DFT results

Calculations on a rhombohedral ordered Ga₁.₅Al₀.₅O₃(011̄2) slab (space group No. 148) (terminated by 2 O, with 2 Ga beneath, from the bulk band edges) with DFT-HSE06 yield a surface ionization energy of 9.14 eV.

Calculations on a monoclinic C₆H₅Br₃Se(0 1 0) slab (space group No. 15) (terminated by 2 H, with 2 H, 4 C, C₂H₂, C₂H₂ and 4 C beneath, from the bulk band edges) with r2SCAN+rVV10 yield a surface ionization energy of 5.32 eV.